First-principles data

tetragonal Mo4 Sc1 (I4/m) was studied in r2SCAN meta-GGA, where its colour CIELAB (L*) equals 81, its colour CIELAB (a*) equals 1, its colour CIELAB (b*) equals 2 and its colour CIELAB (C*) equals 2.
Within r2SCAN+rVV10, K2RaSnPo4 (I-42m) is found to have a distance to the next valence band of 0.21 eV.
tetragonal CuInSe<sub>2</sub>(101) covered by orthorhombic KAuO<sub>2</sub>(011) was studied in r2SCAN+rVV10, where its work of separation equals 0.726 J/m², its shortest distance across equals 2.22 Å and its interface dipole equals -0.609 eV.
Within r2SCAN+rVV10, Bi2OS2 (C2/m) is found to have a highest phonon frequency of 607 cm-1, a highest longitudinal phonon frequency at gamma of 580 cm-1, a mean phonon frequency of 198 cm-1, a Debye temperature of the mean phonon frequency of 380 K, a widest phonon gap of 20 cm-1 and a zero point energy of 36.9 meV/atom.
monoclinic Al2 Mo1 Te4 (C2/m) was studied in r2SCAN+rVV10, where its density equals 4.72 g/cm³, its energy above competing phases equals 63 meV/atom, its cohesive energy equals 3.75 eV/atom and its states at Fermi level equals 0.20 per eV per atom.
Within r2SCAN meta-GGA, a neutral Ir vacancy in MoIr2 (Cmcm) is found to have a change of the net moment by a vacancy of 0.00 μB.
Within HSE06 hybrid DFT, tetragonal B1 Cu3 S4 (I-42m) is found to have a theoretical band gap of 0.00 eV.
Within r2SCAN meta-GGA, rhombohedral B2 C1 Np1 (R-3m) is found to have a nearest neighbours (B–C) of 1.48 Å and a nearest neighbours (Np–C) of 2.49 Å.
tetragonal Ga2 Nb2 V1 (P4/mbm) was studied in r2SCAN meta-GGA, where its electrons per atom (filled shells, Nb 4d) equals 4.4, its band centre from the Fermi level (filled shells, Nb 4d) equals -1.92 eV, its electrons per atom (filled shells, V 3d) equals 3.8, its band centre from the Fermi level (filled shells, V 3d) equals -1.18 eV, its electrons per atom (filled shells, Ga 4s) equals 1.0 and its band centre from the Fermi level (filled shells, Ga 4s) equals -7.08 eV.
Within r2SCAN meta-GGA, orthorhombic Au1 Ga1 Mg1 (Pnma) is found to have an energy of formation of -0.44 eV per atom.
Within r2SCAN meta-GGA, a neutral zinc vacancy in orthorhombic Au3 Ba3 Zn1 (Imm2) is found to have a change of the net moment by a vacancy of 0.00 μB.
Within HISS, trigonal Hf1 I6 Ru1 (P-31m) is found to have a theoretical band gap of 2.97 eV.
triclinic C<sub>12</sub>H<sub>9</sub>ClN<sub>2</sub>O<sub>2</sub>Ru (P-1) was studied in r2SCAN+rVV10, where its electron density of states mass equals 8.2 m_e, its effective density of conduction states at 300 K equals 5.9e+20 per cm³, its distance to the next conduction band equals 0.00 eV, its hole mass equals 35 m_e, its hole density of states mass equals 13 m_e and its effective density of valence states at 300 K equals 1.2e+21 per cm³.
Within r2SCAN with spin–orbit coupling, MoFeCo6 (P4/mmm) is found to have a spin magnetisation of 1.29 T.
Within r2SCAN meta-GGA, tetragonal Fe1 Mo1 Pt6 (P4/mmm) is found to have a states at the Fermi level of 0.78 per eV per atom.
Within r2SCAN meta-GGA, orthorhombic Au1 Ca1 Pd1 (Imma) is found to have a shear modulus of 39.2 GPa, a Young's modulus of 104 GPa, a Poisson ratio of 0.33, a density of 9.56 g/cm³, a hydrostatic bulk modulus of 101 GPa and a universal anisotropy index of 0.46.
Within r2SCAN meta-GGA, Sr4InSi3 (Pmm2) is found to have a mean Bader basin volume (Sr) of 22.0 Å³, a mean Bader basin volume (In) of 40.5 Å³ and a mean Bader basin volume (Si) of 37.0 Å³.
Calcium-site lanthanum in orthorhombic B3 Ca4 K1 O9 (Ama2) (on the 4a site, fractional coordinates 0, 0, 0.47) was studied in r2SCAN with HSE06 band edges (remark: further charges may be stable), where its unpaired electrons (charge +1) equals 0.00 and its unpaired electrons (charge 0) equals 1.
tetragonal Br4 Ca1 H4 Sr3 (P4mm) was studied in r2SCAN+rVV10, where its distance to the next valence band equals 0.23 eV.
Within r2SCAN with spin–orbit coupling, orthorhombic Ge1 Sb2 Te4 (Pbam) (remark: The undoped crystal's own electrons and holes change the coefficient by 10 μV/K or more up to 10¹⁸ per cm³ at 300 K, up to 10²⁰ at 600 K and up to 10²⁰ at 900 K, and the second set's often at heavier doping and lower temperature too. Those values, of which some even have their sign reversed, hang on the gap, and on giving electrons and holes the same relaxation time. r2SCAN usually makes a gap too narrow. HSE06 gives these bands a gap of 0.38 eV) is found to have a undoped Seebeck coefficient (c, 300 K) of 125 μV/K, a undoped Seebeck coefficient (c, 600 K) of 40 μV/K and a undoped Seebeck coefficient (c, 900 K) of -11 μV/K.
Within HSE06 hybrid DFT, IrBr2Cl6 (C2/c) is found to have a theoretical band gap of 0.96 eV.
Within r2SCAN meta-GGA, monoclinic Mg1 Ru1 Zn6 (C2/m) is found to have a states at the Fermi level per eV per atom of its element (Ru 4d) of 0.77 and a states at the Fermi level per eV per atom of its element (Zn 3d) of 0.006.
Within r2SCAN meta-GGA, tetragonal Bi2 Pd1 Ti4 (I4/mcm) is found to have an elastic constant (C11) of 136 GPa, an elastic constant (C12) of 38.9 GPa, an elastic constant (C13) of 58.5 GPa, an elastic constant (C33) of 191 GPa, an elastic constant (C44) of 39.5 GPa and an elastic constant (C66) of 37.6 GPa.
A randomly substituted solid solution of CdGe<sub>x</sub>Si<sub>1−x</sub>As<sub>2</sub> (x = 0.125) (I-42d) was studied in r2SCAN+rVV10, where its energy of formation equals -0.18 eV per atom.
Within HSE06 with spin–orbit coupling, the junction between GaAs<sub>1−x</sub>Sb<sub>x</sub> (x = 0.25) and AlAs, strained to GaAs<sub>0.6</sub>P<sub>0.4</sub> (001) is found to have an electron barrier from the first layer into the second of -0.173 eV, a hole barrier from the first layer into the second of 1.02 eV, a theoretical first layer's gap of 0.990 eV and a theoretical second layer's gap of 1.84 eV.
rhombohedral Al2 C3 W5 (R-3m) was studied in DFT (PBEsol), where its density of states within about 0.2 eV of the Fermi level equals 0.615 states/eV per atom.
Within HSE06+BSE, LiNbO3-type LiTaO<sub>3</sub> (+2% strain along [1-100], no Poisson relaxation) is found to have a binding energy of the lowest direct exciton of 0.520 eV and a refractive index at 589 nm with excitons of 2.291. Experiment gives unstrained LiTaO3 (R3c) a refractive index of 2.227 (at 488 nm).
Within r2SCAN meta-GGA, Sr2Y2Cu2O7 (Ima2) is found to have a distance to the next valence band of its spin of 0.00 eV.
Rb2Na3InO4 (Pnnm) was studied in r2SCAN meta-GGA, where its mean Bader basin volume (Rb) equals 26.0 Å³, its mean Bader basin volume (Na) equals 8.8 Å³, its mean Bader basin volume (In) equals 16.0 Å³ and its mean Bader basin volume (O) equals 20.0 Å³.
Sr2RhGe (R3m) was studied in r2SCAN+rVV10, where its volume equals 32.5 Å³ per atom.
Within r2SCAN meta-GGA, monoclinic Ce4 Cl1 N2 S1 (P2/m) is found to have an energy of formation of -1.90 eV per atom.
Within DFT (PBEsol), CsBa2TaO5 (Immm) is found to have a lowest optical phonon at the zone centre (negative if imaginary) of 59.46 cm⁻¹, a mean electronic relative permittivity of 4.370 and a long-wavelength refractive index (mean over directions) of 2.090.